Computed values

With r²SCAN, we obtain for Zr2RhIrGeTe [Pmm2] a unit cell volume (6 atoms) of 120.4 Å³.
Calculations on AuPb2Ga2 [Aea2] with GGA-PBE yield a unit cell volume (20 atoms) of 494.3 Å³.
With HSE06, we obtain for K6AgAuO2 [P-6m2] a unit cell volume of 341.7 Å³, a number of atoms in the cell of 10 and a volume per atom of 34.17 Å³.
Calculations on SrCeGd11Cu3O24 [P1] with HSE06 yield a cell volume V (Z = 1) of 554.8 Å³ and a volume per atom of 13.87 Å³.
Calculations on Hf4ZnGa [P4/mcc] with GGA-PBEsol yield a conventional cell volume of 227.4 Å³ and a number of formula units Z of 2.
Calculations on V2Mn3Al [P-3m1] with r²SCAN yield a unit cell volume of 81.24 Å³ and a number of formula units Z of 1.
Calculations on MgFe4O5 [C2221] with r²SCAN+U yield a unit cell volume (Z = 4) of 469.6 Å³.
Calculations on LaBi7S12 [P21/m] with r²SCAN+rVV10 yield a cell volume V (Z = 2) of 995.6 Å³.
Calculations on BaMgAl3 [F222] with HSEsol yield a cell volume of 490.3 Å³, a number of atoms in the cell of 20 and a volume per atom of 24.51 Å³.
Calculations on LaY5Al4 [P4/mmm] with GGA-PBEsol yield a cell volume V of 247.1 Å³ and a number of atoms in the cell of 10.
Calculations on Ti2Ni [Fd-3m] with GGA-PBEsol (remark: doubtful: the cell may not be fully relaxed) yield a conventional cell volume of 1384 Å³ and a number of atoms in the cell of 96.
With r²SCAN+rVV10+SOC, we obtain for Pb2Zn3STe4 [R3m] a unit cell volume (hexagonal axes, 30 atoms) of 955.6 Å³.
With MS2, we obtain for CaPbScIn [F-43m] a cell volume V (Z = 4) of 415.7 Å³.
With rev-vdW-DF2, we obtain for calcium carbodiimide (CaCN2) [R-3m] a cell volume (hexagonal axes, Z = 3) of 172.4 Å³ and a volume per atom of 14.37 Å³.
With r²SCAN+rVV10, we obtain for MoGeBi [P4/nmm] a unit cell volume of 124.9 Å³, a number of atoms in the cell of 6 and a volume per atom of 20.81 Å³.
With GGA-PBE, we obtain for HgSiNP [P3m1] a conventional cell volume (Z = 1) of 70.99 Å³.
With r²SCAN+rVV10, we obtain for AgHg2PaI6 [P-3m1] a unit cell volume (10 atoms) of 401.2 Å³.
Calculations on Fe5In3Si2 [Cmcm] with r²SCAN yield a conventional cell volume (Z = 4) of 612.0 Å³ and a volume per atom of 15.30 Å³.
With GGA-PBEsol, we obtain for selenium(IV) oxide (SeO2) [Ima2] a unit-cell volume of 400.7 Å³ and a number of formula units Z of 8.
With r²SCAN, we obtain for La2NiPd [Amm2] a volume of the unit cell (8 atoms) of 194.1 Å³ and a volume per atom of 24.26 Å³.
With GGA-PBEsol, we obtain for CaPdTe [P-6m2] a volume of the conventional unit cell (Z = 1) of 71.23 Å³.
Calculations on CaMg3Si2 [Pn-3m] with PET-OMAD-S (machine-learned potential) yield a unit cell volume (12 atoms) of 281.0 Å³ and a volume per atom of 23.41 Å³.
Calculations on LuMgO2F [P63/mmc] with HSE06 yield a cell volume V of 125.0 Å³ and a number of formula units Z of 2.
With MS-B86bl, we obtain for Ta2Co2Al [P4/mbm] a unit cell volume (Z = 2) of 142.0 Å³.
Calculations on HgZn4TeS4 [P1] with GGA-PBEsol yield a unit cell volume of 218.0 Å³, a number of formula units Z of 1 and a volume per atom of 21.80 Å³.
With r²SCAN, we obtain for Fe8Ga [R-3] a conventional cell volume (hexagonal axes) of 321.6 Å³ and a number of atoms in the cell of 27.
With PBE+U, we obtain for Ag3V2CrO6 [C2/m] a unit-cell volume (24 atoms) of 307.9 Å³.
With GGA-PBEsol, we obtain for Ba3PbTa2O9 [P-3m1] a cell volume (15 atoms) of 236.1 Å³.
With r²SCAN, we obtain for BAsO3 [Pna21] a conventional cell volume (Z = 4) of 317.6 Å³.
With r²SCAN, we obtain for TiWAl [Fmm2] a cell volume V of 571.8 Å³, a number of formula units Z of 12 and a volume per atom of 15.88 Å³.
With GGA-PBEsol, we obtain for trigonal trimagnesium diarsenide a unit cell volume of 105.1 Å³ and a number of atoms in the cell of 5.
With r²SCAN+rVV10, we obtain for MnTiTe2 [Pmmn] a unit cell volume (Z = 4) of 376.3 Å³ and a volume per atom of 23.52 Å³.